When Sb8Se3 [R-3m, No. 166] is calculated with r2SCAN+D4, the bulk modulus is 35 GPa. When VIn5Hg2Rb8Te16 [P-42m, No. 111] is calculated with r2SCAN+rVV10, the bulk modulus is 21 GPa. We ran DFT (r2SCAN) on Y2Pt6Ge [P-3m1] and found that its bulk modulus is 177 GPa. When RhMn2O6 [P4_2/mnm, No. 136] is calculated with r2SCAN+U, the bulk modulus is 252 GPa. When Al5PAs3Sb [C2, No. 5] (C2 order with 50% unlike pairs) is calculated with MACE-MPA-0 (machine-learned potential), the bulk modulus is 77 GPa. We ran hybrid DFT (HSE06) on Cu4TiMg [Cmmm, No. 65] and found that its bulk modulus is 114 GPa. When Cu2Ni3La [Cmmm, No. 65] is calculated with DFT (r2SCAN), the bulk modulus is 131 GPa. When SnTa2 [I4/mmm, No. 139] is calculated with DFT (r2SCAN), the bulk modulus is 178 GPa. When ZnTi2N [R-3m, No. 166] is calculated with DFT (r2SCAN), the bulk modulus is 151 GPa. We ran DFT (r2SCAN) on SnFe8Nb3 [P3m1, No. 156] and found that its bulk modulus is 158 GPa. When YNi4ZnSn2 [R-3m] is calculated with DFT (r2SCAN), the bulk modulus is 117 GPa. We ran hybrid DFT (HSE06) on GaAlPd2 [P4/mmm, No. 123] (2 + 2 superlattice) and found that its bulk modulus is 156 GPa.